DFT results

We ran r2SCAN meta-GGA on MnPd₄Au₂ (P1, no. 1) and found that its largest sphere-integrated spin magnetic moment is 4.25 μ_B.
When Rb₂HgPdF₆ (Fm3̄m, no. 225) is calculated with r2SCAN meta-GGA, the largest sphere-integrated spin magnetic moment is 1.32 μ_B.